| formula | symmetry | case | theory | result |
|---|---|---|---|---|
| NiFeTa4 | I422 | - | r²SCAN | electric field gradient Vzz at Ni 0.92 ×10²¹ V/m²; asymmetry parameter of the electric field gradient at Ni 0.00; magnitude of e²qQ/h at the Ni site 3.62 MHz; highest zero-field quadrupole resonance frequency of the Ni nuclei 1.81 MHz |
| Fe4Mn | Fmmm | - | PBEsol+DMFT at 600 K with a fixed double counting, paramagnetic | calculated paramagnetic-phase band gap from dynamical mean-field theory 0.0 eV; maximum DMFT instantaneous local moment √⟨m_z²⟩ 3.16 μB; long-time local moment from DMFT 2.74 μB |
| TaZr2MgN4 | P2/m | - | r²SCAN | interband part of Im ε(ω) at a photon energy of 3 eV 1.8; interband part of Im ε(ω) at a photon energy of 5 eV 4.0 |
| Ni3Au2Zn4 | C2/m | - | r²SCAN | unscreened free-electron (Drude) plasma energy 5.60 eV; minimum unscreened ħω_p over polarizations 4.96 eV; −ε1/ε2 at 633 nm 0.43; percentage of solar radiation absorbed by an opaque slab 35 %; visible transmittance T_vis at a film thickness of 10 nm 32 %; width of the hyperbolic frequency range 0.00 eV |
| Ga3PtLa4 | Pmm2 | - | r²SCAN | ħω_p 2.17 eV; root mean square (RMS) electron velocity on the Fermi surface 2.36 ×10⁵ m/s; ρ0λ product 28.1 ×10⁻¹⁶ Ω m²; minimum plasma frequency 1.64 eV; ωp,max 2.41 eV; best-axis ρλ 23.8 ×10⁻¹⁶ Ω m² |
| Sn2AuPtSr | - | (100) slab, ~9 Å thick, indexed on the ordered crystal's axes | HSE | electron work function 4.01 eV |
| C16H14CdN2O6 | C2/c | - | r2SCAN+rVV10 | elastic modulus c46 1.3 GPa |
| TiHf3S6Se2 | C2/m | - | HSE | calculated energy gap 0.91 eV |